Within PBEsol + SOC, Hf<sub>2</sub>ZrC<sub>2</sub> (R-3m) is found to have a highest phonon energy ħω_max of 79 meV.
C15 TaV<sub>2</sub> was studied in PBEsol + SOC, where its highest phonon energy ħω_max equals 46 meV.
Electrons in chalcopyrite ZnSiP2 (I-42d) was studied in PBEsol on HSE06 bands, where its highest phonon energy ħω_max equals 63 meV.
Within r2SCAN, YPd<sub>2</sub>Ge<sub>2</sub> (I4/mmm) is found to have a highest phonon energy ħω_max of 33 meV.